CuAu-I ordered InGaAs2, Be-Zn pair (Be_{Ga}–Zn_{Ga}), an ordered alloy / DFT-r2SCAN / lowest energy found at a separation of 5.87 Å relative to the nearest-neighbor pair (charge state -2): -0.07 eV / lowest energy found at a separation of 5.92 Å relative to the nearest-neighbor pair (charge state -2): -0.08 eV
monoclinic HfO2 (P21/c), F on O's site next to Lu on Hf's site / DFT-r2SCAN / lowest energy found at a separation of 4.87 Å relative to the nearest-neighbor pair (charge state 0): 0.32 eV / lowest energy found at a separation of 4.98 Å relative to the nearest-neighbor pair (charge state 0): 0.33 eV
monoclinic InGaZnO4 (P2/m), Ga-Li pair (Ga_{Zn}–Li_{Zn}), an ordered alloy / DFT-r2SCAN / lowest energy found at a separation of 4.61 Å relative to the nearest-neighbor pair (charge state 0): 0.14 eV / lowest energy found at a separation of 4.68 Å relative to the nearest-neighbor pair (charge state 0): 0.11 eV